Calculated properties

Tl<sub>2</sub>TcI<sub>4</sub>Br<sub>2</sub> in C2/m, No. 12; r²SCAN+rVV10; conduction-band effective mass along b: 0.73 m_e; electron effective mass at 12° from the c axis: 1.3 m_e; m<sub>e</sub>* (12° from a*): 3.9 m_e
SmPaSe<sub>4</sub> in C2/m, No. 12; r²SCAN+rVV10; conduction-band effective mass along b: 2.7 m_e; electron m* (∥ c): 4.9 m_e
Sr2CoInO5 in Cmc21; r²SCAN+U; electron m* (∥ c): 38 m_e; electron effective mass along the a axis: 43 m_e
Rb2B2S7 in C2/c; r²SCAN+rVV10; m<sub>e</sub>* (14° from a*): 0.40 m_e; electron effective mass at 14° from the c axis: 5.5 m_e; conduction-band effective mass along b: 13 m_e